DFT results

At the r²SCAN level, Y2MgSn2 (Immm) shows a volume of the unit cell of 265.7 Å³ and a number of formula units Z of 2.

At the r²SCAN level, LaMg2Au4Zn (R-3m) shows a conventional cell volume (hexagonal axes, Z = 3) of 483.1 Å³.

According to PBEsol, CSi3 (R-3m) has a volume of the conventional unit cell (hexagonal axes) of 184.7 Å³ and a number of formula units Z of 3.

At the r2SCAN+U level, SrBi2O6 (P-31m) shows a volume of the unit cell of 144.3 Å³ and a number of atoms in the cell of 9.

At the r²SCAN level, Ni5Rh4Ir (C2/m) shows a unit cell volume (Z = 2) of 248.4 Å³.

According to PET-OMAD-S+D3(BJ) (machine-learned potential), ordered BiSbSe1.5Te1.5 (R3m) has a unit-cell volume (hexagonal axes, 30 atoms) of 842.9 Å³.

At the PBEsol level, Sn3Ge (P-4m2) shows a volume of the conventional unit cell of 129.2 Å³ and a number of formula units Z of 1.

At the r²SCAN level, TaNb3Ni4Ga4 (P-43m) shows a unit cell volume of 185.9 Å³, a number of formula units Z of 1 and a volume per atom of 15.49 Å³.

At the LDA level, rock-salt TaC (Fm-3m) shows a conventional cell volume of 85.99 Å³, a number of formula units Z of 4 and a volume per atom of 10.75 Å³.

According to r²SCAN, La3Mg2Zn (P4/mmm) has a unit cell volume (6 atoms) of 178.3 Å³.

According to PBE+U, Ba2NiSe3O9 (P-1) has a conventional cell volume (Z = 2) of 514.5 Å³.

According to r²SCAN, AlBP2 (Pmn21) has a volume of the unit cell of 126.1 Å³, a number of atoms in the cell of 8 and a volume per atom of 15.76 Å³.

According to r²SCAN, rock salt tin(II) sulfide (Fm-3m) has a unit cell volume (Z = 4) of 195.5 Å³.

At the MEAM (force field) level, CoNi2Al3 (P2_1/m) (remark: doubtful: it relaxed to a cell whose proportions differ from the given one's by over 8%) shows a unit cell volume (Z = 2) of 143.5 Å³.

According to Tersoff (force field), silicon carbide (P3m1) has a cell volume V of 100.9 Å³ and a number of atoms in the cell of 10.

At the PET-OMAD-S (machine-learned potential) level, Pt4GeSi (C2/m) shows a unit cell volume of 190.0 Å³ and a number of formula units Z of 2.

At the r²SCAN level, Mg3NpN4 (I4/mmm) shows a unit cell volume of 179.7 Å³ and a number of atoms in the cell of 16.

At the PBE level, antiperovskite Sr3NSb (Pm-3m) shows a volume of the conventional unit cell (5 atoms) of 141.1 Å³.

According to r2SCAN+U, BiMg30CoO32 (P4/mmm) has a unit cell volume of 616.3 Å³ and a number of atoms in the cell of 64.

According to HSEsol, Nb3AlN (Cmcm) has a volume of the conventional unit cell (Z = 4) of 284.4 Å³.

According to PBEsol, Pb3Tc4O12 (P4/mmm) has a unit-cell volume of 237.1 Å³ and a number of formula units Z of 1.

According to r²SCAN, Gd5O4(TeO3)2Br3 (C2/m) has a cell volume V of 719.2 Å³ and a number of atoms in the cell of 40.

At the r²SCAN level, La3Rh2Cu2Ge2Si2 (Immm) shows a volume of the unit cell (22 atoms) of 434.7 Å³.

At the PET-MAD-S 1.6 (machine-learned potential) level, TaSnS2 (P6_3/mmc) shows a volume of the unit cell (8 atoms) of 168.9 Å³.

At the PET-MAD-S 1.6 (machine-learned potential) level, Rb2GeBr3Cl2I (P1) shows a volume of the unit cell of 589.1 Å³ and a number of formula units Z of 2.

At the SevenNet-0 (machine-learned potential) level, gallium(III) nitride shows a unit cell volume of 46.99 Å³ and a number of atoms in the cell of 4.

At the LDA level, 3R-molybdenum(IV) sulfide (R3m) shows a unit cell volume (hexagonal axes) of 152.3 Å³ and a number of atoms in the cell of 9.

According to RPBE, HgCdSe2 (P3m1) has a volume of the unit cell of 126.8 Å³, a number of formula units Z of 1 and a volume per atom of 31.70 Å³.

According to PET-OMAD-S (machine-learned potential), Ge2Sn9C5 (R3m) has a cell volume (hexagonal axes) of 936.7 Å³ and a number of atoms in the cell of 48.

At the PBEsol level, Cs2AgLaCl6 (Fm-3m) shows a conventional cell volume of 1266 Å³ and a number of formula units Z of 4.

According to PBE, Li5Si2 (R-3m) has a volume of the unit cell (hexagonal axes) of 298.2 Å³, a number of atoms in the cell of 21 and a volume per atom of 14.20 Å³.

At the PBEsol level, ZrMoN2 (P-6m2) shows a volume of the conventional unit cell of 42.79 Å³ and a number of formula units Z of 1.